DFT results

Formula, Symmetry, Theory, Remark, Result
chalcopyrite AgAlSe2, I-42d, r²SCAN, signs depend on the cell's orientation, r41 -2.35 pm/V; r63 -2.12 pm/V
Ca10V6O25, P-6, r²SCAN, signs depend on the cell's orientation, r11 1.93 pm/V; r22 -1.17 pm/V
wurtzite InP, P63mc, r2SCAN and r2SCAN+rVV10, signs depend on the cell's orientation, r33 -2.75 pm/V; r13 1.08 pm/V; r51 1.07 pm/V
CsTmSiS₄, No. 19, r2SCAN and r2SCAN+rVV10, signs depend on the cell's orientation, r52 0.70 pm/V; r63 0.30 pm/V; r41 0.21 pm/V
wurtzite BeO, No. 186, r²SCAN, signs depend on the cell's orientation, r33 1.35 pm/V; r13 -0.57 pm/V; r51 -0.37 pm/V
gamma-Zr(H₂PO₄)(PO₄)·2H₂O, -, r2SCAN and r2SCAN+rVV10, signs depend on the cell's orientation, r63 -0.24 pm/V; r41 -0.04 pm/V
Cu2ZnZrS4, I-42m, r²SCAN, signs depend on the cell's orientation, r41 -3.60 pm/V; r63 -2.90 pm/V
Cu6ZrWS8, F-43m, r²SCAN, signs depend on the cell's orientation, r41 0.27 pm/V
InTe, No. 187, r2SCAN and r2SCAN+rVV10, signs depend on the cell's orientation, r22 3.71 pm/V
SrMg₂Al₂N₄, No. 8, r²SCAN, signs depend on the cell's orientation, r62 2.00 pm/V; r21 1.27 pm/V; r11 -1.16 pm/V; r31 -0.98 pm/V; r53 -0.75 pm/V; r51 0.71 pm/V
Y₂Ag₂Te₃S, No. 8, r2SCAN and r2SCAN+rVV10, signs depend on the cell's orientation, r51 -1.15 pm/V; r13 -0.84 pm/V; r62 0.81 pm/V; r21 0.03 pm/V
Pb₂B₂O₅, No. 1, r²SCAN, signs depend on the cell's orientation, r61 -0.17 pm/V; r42 0.16 pm/V; r62 0.05 pm/V; r53 0.05 pm/V; r32 0.02 pm/V; r22 -0.01 pm/V
Cu₃TaSe₂S₂, No. 35, r²SCAN, signs depend on the cell's orientation, r51 -0.88 pm/V; r13 -0.76 pm/V; r23 0.61 pm/V; r33 0.61 pm/V; r42 0.56 pm/V
Ag₂CdSiSe₄, No. 121, r2SCAN and r2SCAN+rVV10, signs depend on the cell's orientation, r63 2.79 pm/V; r41 2.42 pm/V
HfZrO₄, No. 109, r²SCAN, signs depend on the cell's orientation, r13 -0.03 pm/V; r51 -0.01 pm/V; r33 0.00 pm/V
LiInP₂O₇, No. 4, r²SCAN, signs depend on the cell's orientation, r52 -0.09 pm/V; r41 0.01 pm/V
Mg₃GeTe₄, No. 121, r2SCAN and r2SCAN+rVV10, signs depend on the cell's orientation, r41 0.57 pm/V; r63 -0.41 pm/V
Zn₂SeS, No. 115, r²SCAN, signs depend on the cell's orientation, r51 -2.09 pm/V; r13 -2.08 pm/V
CaLaPTe, No. 160, r2SCAN and r2SCAN+rVV10, signs depend on the cell's orientation, r51 -1.66 pm/V; r13 -1.42 pm/V; r22 0.45 pm/V; r33 -0.37 pm/V
Cs₃VO(CO₃)(O₂)₂, No. 8, r²SCAN, signs depend on the cell's orientation, r42 -1.36 pm/V; r21 1.22 pm/V; r23 -1.22 pm/V; r53 -1.10 pm/V
Ag₃TaSe₂S₂, No. 35, r2SCAN and r2SCAN+rVV10, signs depend on the cell's orientation, r33 0.70 pm/V; r51 -0.52 pm/V; r23 0.30 pm/V; r13 -0.26 pm/V; r42 0.13 pm/V
Ag₂HgSiSe₂S₂, No. 5, r²SCAN, signs depend on the cell's orientation, r12 0.44 pm/V; r61 0.33 pm/V
La₅InSe₈, No. 82, r2SCAN and r2SCAN+rVV10, signs depend on the cell's orientation, r63 -0.92 pm/V; r41 -0.62 pm/V; r51 -0.56 pm/V; r13 0.00 pm/V
CaAl₂Si₆O₁₆, No. 1, r²SCAN, signs depend on the cell's orientation, r61 0.15 pm/V; r12 -0.15 pm/V; r33 0.13 pm/V; r63 0.10 pm/V; r52 -0.10 pm/V; r23 0.09 pm/V
Li₂CaGeO₄, No. 121, r²SCAN, signs depend on the cell's orientation, r63 1.25 pm/V; r41 0.51 pm/V
sodalite-type Li₄Be₃(PO₄)₃Br, -, r²SCAN, signs depend on the cell's orientation, r41 -0.36 pm/V
Sr₄Bi₂O, No. 107, r2SCAN and r2SCAN+rVV10, signs depend on the cell's orientation, r13 3.17 pm/V; r51 1.21 pm/V; r33 -0.69 pm/V
stannite-type CuZn₂InSe₄, -, r²SCAN, signs depend on the cell's orientation, r63 -2.57 pm/V; r41 -2.02 pm/V
beta-Be(OH)₂, -, r²SCAN, signs depend on the cell's orientation, r63 0.65 pm/V; r41 0.54 pm/V; r52 0.50 pm/V
Ca₄Mg₄Fe₃H₂₂, No. 215, r²SCAN, signs depend on the cell's orientation, r41 1.97 pm/V
BaSrTi₂N₄, No. 99, r²SCAN, signs depend on the cell's orientation, r33 -2.37 pm/V; r13 -0.37 pm/V; r51 -0.11 pm/V